Calculated properties

AsLi₃ (Fm3̄m) | PET-OMAD-S (machine-learned potential) | volume of the conventional unit cell (Z = 4) 224.8 Å³ | volume per atom 14.05 Å³
Ca₂Pt₂Sn (C2/c) | r2SCAN | unit cell volume 452.0 Å³ | number of atoms in the cell 20
CdZn2Bi2 (P-3m1) | PBEsol | volume of the conventional unit cell (5 atoms) 126.4 Å³
CaGe₂MgPd₂ (P3̄m1) | r2SCAN | cell volume V (6 atoms) 113.5 Å³
DyNi₂P₂ (I4/mmm) | PBEsol | unit-cell volume (10 atoms) 136.0 Å³
O₆PbSn₂Zr (Fm3̄m) | PBEsol | cell volume V 579.4 Å³ | number of atoms in the cell 40
Cd₂S₃Sn₄Te₃ (P2/m) | vdW-DF2 | unit-cell volume 381.5 Å³ | number of atoms in the cell 12
Si₃Y₄ (I4̄3d) | r2SCAN | unit cell volume (28 atoms) 680.4 Å³ | volume per atom 24.30 Å³
Cl₆KRbRu (P312) | r2SCAN+rVV10 | cell volume V (Z = 1) 286.5 Å³
GaAlNAs (P3m1) | PET-MAD-S 1.6 (machine-learned potential) | unit cell volume (4 atoms) 64.31 Å³
Ni₅Te₃ (I4/mmm) | r2SCAN+rVV10 | volume of the conventional unit cell 272.0 Å³ | number of formula units Z 2
Co₂KSe₂ (I4/mmm) | r2SCAN | volume of the conventional unit cell (Z = 2) 208.9 Å³